First-principles data

IrSnSe4 (C2/m), -1.6% biaxial strain parallel to (100); r2SCAN+D3(BJ); maximum distance from Sn to its first-shell neighbors 2.703 Å; strain perpendicular to the (100) plane 1.271 %